First-principles data

r2SCAN+rVV10 and PBEsol+U run on In2FeTeSe3 (P1, #1) (remark: signs depend on the cell's orientation) finished: piezoelectric matrix element d21 (strain-charge form) = -0.1 pC/N, piezoelectric matrix element d22 (strain-charge form) = -0.3 pC/N, piezoelectric matrix element d23 (strain-charge form) = 1.2 pC/N, piezoelectric matrix element d24 (strain-charge form) = 3.4 pC/N, piezoelectric matrix element d25 (strain-charge form) = 3.8 pC/N, piezoelectric matrix element d26 (strain-charge form) = -0.7 pC/N
r2SCAN+rVV10 run on C8H12N2NiO4S2 (P2_1, #4) finished: N 2p orbital occupancy per atom = 3.7, centre of gravity of the occupied N 2p states with respect to the top of the valence band = -6.09 eV, H 1s orbital occupancy per atom = 0.6, centre of gravity of the occupied H 1s states with respect to the top of the valence band = -6.61 eV, Ni 3d orbital occupancy per atom = 8.3, centre of gravity of the occupied Ni 3d states with respect to the top of the valence band = -1.58 eV
r2SCAN+rVV10 run on LaMg3As3 (P63/mmc) finished: Bader volume averaged over La sites = 22.6 Å3, Bader volume averaged over Mg sites = 7.2 Å3, Bader volume averaged over As sites = 44.2 Å3
r2SCAN+D3(BJ) run on H2SO4 (C2/c, #15), 3 GPa finished: lowest optical phonon frequency at Γ (imaginary shown as negative) = 55.63 cm-1
r2SCAN run on AlZn2PtLa (Imm2, #44) finished: average volume per atom = 19.6 Å^3/atom
SevenNet-l3i5 (machine-learned potential) run on Au2Pd3V (Cmmm, #65) (remark: not the ground state) finished: lowest optical phonon frequency at Γ (imaginary shown as negative) = 63.64 cm-1
r2SCAN run on V2BaAs2 (I4/mmm, #139) finished: average spin moment per V atom including induced moments = 1.72 Bohr magnetons
HSE03 run on AlInBP3 (Pmn2_1, #31) finished: calculated VBM–CBM gap = 1.04 eV
r2SCAN run on TlAgSnS3 (Pnma) finished: V_zz at the Tl nucleus = -15.1 ×10²¹ V/m², Tl quadrupolar asymmetry parameter η_Q = 0.86, V_zz at the Ag nucleus = 18.6 ×10²¹ V/m², Ag quadrupolar asymmetry parameter η_Q = 0.44, V_zz at the Sn nucleus = -6.42 ×10²¹ V/m², Sn quadrupolar asymmetry parameter η_Q = 0.40
r2SCAN+rVV10 run on VO5As (P2_1/c, #14) (remark: without LO-TO splitting) finished: ω_max(Γ) = 1109 cm-1
r2SCAN run on Sr2GaTaO6 (C2/m) finished: energy above the hull (EAH) = 0.0 meV per atom, cohesive energy of the solid = 6.19 eV/atom, D_calc = 7.07 g/cm3, formation energy with SOC = -3.050 eV/atom
HSE06 run on ZnCu2SiSe2S2 (C2, #5), (110)-oriented surface, terminated by half a layer of Zn over S, from the bulk band edges finished: CBM depth below vacuum = 3.77 eV
r2SCAN run on MgSi (P2_1/m, #11) finished: unscreened plasma frequency = 3.14 eV, r.m.s. Fermi speed = 5.78 ×10⁵ m/s, ρ·λ = 31.1 ×10⁻¹⁶ Ω m², minimum plasma frequency = 2.19 eV, ω_p,max = 3.62 eV, product of bulk resistivity and mean free path (ρ_0λ) along the optimal axis = 23.2 ×10⁻¹⁶ Ω m²
r2SCAN+rVV10 run on Bi3Te2S2 (C2/m, #12) finished: middle principal plasma frequency normalised by the highest = 0.95, solar absorptance of a flat surface = 54 %, light transmittance τ_v of a layer of thickness 200 nm under daylight illumination = 0.00 %, localized surface plasmon resonance quality factor −ε_1/ε_2 at 555 nm = 0.00, optical reflectivity at a wavelength of 555 nm = 48 %, absolute reflectance anisotropy between polarizations at 555 nm = 15 points
r2SCAN run on ZnGeAsP (Cc, #9), hole self-trapping (remark: no self-trapped carrier was found) finished: trapping energy E_trap = 0.00 eV
the RPA on formation and cohesion (on r2SCAN's orbitals) run on Al2SeS2 (Cc, #9) finished: RPA formation energy = -1.25 eV/atom, E_coh (RPA) = 4.10 eV/atom